Simulation summary

LaMg2Pd in Cmcm by r2SCAN -> thermal pressure coefficient along the a axis at 300 K 2.3 MPa/K, thermal pressure coefficient along the b axis at 300 K 2.5 MPa/K, ∂Pc/∂T at constant strain at 300 K 2.4 MPa/K
CuGa2AsTe2 in I-4m2 by r2SCAN+rVV10 -> thermal pressure coefficient along the a axis at 300 K 1.4 MPa/K, thermal pressure coefficient along the b axis at 300 K 1.4 MPa/K, ∂Pc/∂T at constant strain at 300 K 1.6 MPa/K
ZrCuSi in Pnma by r2SCAN -> thermal pressure coefficient along the a axis at 300 K 4.3 MPa/K, thermal pressure coefficient along the b axis at 300 K 4.1 MPa/K, ∂Pc/∂T at constant strain at 300 K 4.4 MPa/K
molybdenum digermanide (MoGe2) in Pnma by r2SCAN -> thermal pressure coefficient along the a axis at 300 K 3.8 MPa/K, thermal pressure coefficient along the b axis at 300 K 3.5 MPa/K, ∂Pc/∂T at constant strain at 300 K 4.6 MPa/K